Computed values

Formula & Space group & Method & Result \\
\hline
monoclinic FeTaTi$_{3}$ & C2/m, No. 12 & r2SCAN & ⟨q$_{Bader}$⟩(Ti) 0.88 e; ⟨q$_{Bader}$⟩(Ta) -1.10 e; ⟨q$_{Bader}$⟩(Fe) -1.56 e \\
La2Rh3Cu & R-3m & r2SCAN & ⟨q$_{Bader}$⟩(La) 1.31 e; ⟨q$_{Bader}$⟩(Rh) -0.81 e; ⟨q$_{Bader}$⟩(Cu) -0.19 e \\
hexagonal Ta$_{4}$MgSe$_{8}$ & P6$_{3}$/mmc, No. 194 & r2SCAN & ⟨q$_{Bader}$⟩(Mg) 1.69 e; ⟨q$_{Bader}$⟩(Ta) 1.53 e; ⟨q$_{Bader}$⟩(Se) -0.98 e \\
Au3In2Ga & Cmcm & r2SCAN & ⟨q$_{Bader}$⟩(Au) -0.71 e; ⟨q$_{Bader}$⟩(In) 0.74 e; ⟨q$_{Bader}$⟩(Ga) 0.64 e \\
InGa3Sn3 & P63/m & r2SCAN & ⟨q$_{Bader}$⟩(In) 0.15 e; ⟨q$_{Bader}$⟩(Ga) -0.07 e; ⟨q$_{Bader}$⟩(Sn) 0.02 e \\
cubic UFr$_{2}$Br$_{6}$ & Fm$\bar{3}$m, No. 225 & r2SCAN+U & ⟨q$_{Bader}$⟩(Fr) 0.88 e; ⟨q$_{Bader}$⟩(U) 2.24 e; ⟨q$_{Bader}$⟩(Br) -0.67 e \\
tetragonal Zn$_{3}$PdHf$_{4}$ & P4/mmm, No. 123 & r2SCAN & ⟨q$_{Bader}$⟩(Hf) 1.20 e; ⟨q$_{Bader}$⟩(Pd) -1.58 e; ⟨q$_{Bader}$⟩(Zn) -1.07 e \\
triclinic C$_{14}$H$_{18}$N$_{2}$O$_{3}$S & P$\bar{1}$, No. 2 & r2SCAN+rVV10 & ⟨q$_{Bader}$⟩(C) 0.33 e; ⟨q$_{Bader}$⟩(H) 0.09 e; ⟨q$_{Bader}$⟩(O) -1.21 e; ⟨q$_{Bader}$⟩(N) -1.32 e; ⟨q$_{Bader}$⟩(S) 0.06 e \\
hexagonal SnHf$_{3}$N$_{2}$ & P6$_{3}$/mmc, No. 194 & r2SCAN & ⟨q$_{Bader}$⟩(Hf) 1.62 e; ⟨q$_{Bader}$⟩(Sn) -0.91 e; ⟨q$_{Bader}$⟩(N) -1.98 e \\
UGeSe & I4/mmm & r2SCAN & ⟨q$_{Bader}$⟩(U) 1.69 e; ⟨q$_{Bader}$⟩(Ge) -0.60 e; ⟨q$_{Bader}$⟩(Se) -1.10 e \\
tetragonal Ge2Mn2Tm & #139 & r2SCAN & ⟨q$_{Bader}$⟩(Tm) 1.64 e; ⟨q$_{Bader}$⟩(Mn) 0.39 e; ⟨q$_{Bader}$⟩(Ge) -1.21 e \\
monoclinic Tl$_{6}$TeI$_{2}$Cl$_{2}$ & C2/m, No. 12 & r2SCAN+rVV10 & ⟨q$_{Bader}$⟩(Tl) 0.56 e; ⟨q$_{Bader}$⟩(Te) -0.78 e; ⟨q$_{Bader}$⟩(I) -0.57 e; ⟨q$_{Bader}$⟩(Cl) -0.70 e \\
Tm5Sb3 & P63/mcm & r2SCAN+rVV10 & ⟨q$_{Bader}$⟩(Tm) 1.19 e; ⟨q$_{Bader}$⟩(Sb) -1.98 e \\
monoclinic YLa$_{2}$Cs$_{3}$Te$_{6}$ & C2/m, No. 12 & r2SCAN+rVV10 & ⟨q$_{Bader}$⟩(Cs) 0.76 e; ⟨q$_{Bader}$⟩(La) 1.77 e; ⟨q$_{Bader}$⟩(Y) 1.89 e; ⟨q$_{Bader}$⟩(Te) -1.28 e \\
Sc3Au2Sn & Cmmm & r2SCAN & ⟨q$_{Bader}$⟩(Sc) 1.57 e; ⟨q$_{Bader}$⟩(Au) -1.73 e; ⟨q$_{Bader}$⟩(Sn) -1.25 e \\
Na2ZrF6 & P21/c & r2SCAN & ⟨q$_{Bader}$⟩(Na) 0.91 e; ⟨q$_{Bader}$⟩(Zr) 2.87 e; ⟨q$_{Bader}$⟩(F) -0.78 e \\